Calculated properties

| formula | symmetry | case | method | remark | result |
|---|---|---|---|---|---|
| Na5Cd12In12 | I-43m | - | DFT-r2SCAN | - | plasmonic quality −ε1/ε2 at 250 nm 3.13; reflectance at 250 nm 80 % |
| Fm-3m Al(100) on P63/mmc Mo2GaC(10-10) | - | - | r2SCAN+rVV10 | - | work of separation 2.11 J/m²; shortest distance across 2.07 Å; contact potential 0.144 eV |
| UCu2Sn2 | P4/nmm | - | DFT-HSE06 | doubtful: it includes the strain energy of another functional's geometry | formation energy -0.32 eV per atom |
| HoPdAs | Pnma, orthorhombic | - | DFT-r2SCAN | - | states at the Fermi level 0.014 per eV per atom |
| Sr3Ti2O5F4 | I4/mmm | holes | r2SCAN + spin-orbit coupling | - | Seebeck coefficient at 900 K (doping 1e+18 per cm³) 715 μV/K; Seebeck coefficient at 900 K (doping 1e+19 per cm³) 516 μV/K; Seebeck coefficient at 900 K (doping 1e+20 per cm³) 319 μV/K; Seebeck coefficient at 900 K (doping 1e+21 per cm³) 128 μV/K |
| NdCuSb2 | P4/nmm, tetragonal | - | DFT-r2SCAN | - | interband ε2 (0.5 eV) 21; interband ε2 (0.75 eV) 22; interband ε2 (1 eV) 18; interband ε2 (1.25 eV) 14; interband ε2 (1.5 eV) 15; interband ε2 (2 eV) 16 |
| chalcopyrite ZnGeAs2 | - | under uniaxial strain of -3% in the [100] direction | DFT-r2SCAN | - | energy relative to the unstrained cell 4.964 meV/atom; uniaxial stress, positive in tension -2.287 GPa |
| RhPdCuSb | F-43m, cubic | - | DFT-r2SCAN | - | states at Fermi level with spin-orbit coupling 0.56 per eV per atom |